Formula  Symmetry  System  Theory  Equilibrium volume at 300 K (SCPH, MLIP) [Å³/atom]  Vibrational entropy at 300 K from SCPH with a machine-learning potential [J/(mol K)]
YCo2Ga3  P6/mmm  temperature: 300  PET-OMat, anharmonic (SCPH), at 300 K, on a structure that the potential relaxed and DFT didn't  15.98  208.8
ordered Sr₀.₇₅Ca₀.₂₅S  Cmmm, orthorhombic  temperature: 300  PET-OMAD, anharmonic (SCPH), at 300 K, on a structure that the potential relaxed and DFT didn't  25.89  66.0
BeZn₈As₆  Cmm2, orthorhombic  temperature: 300  PET-MAD, anharmonic (SCPH), at 300 K, on a structure that the potential relaxed and DFT didn't  19.23  546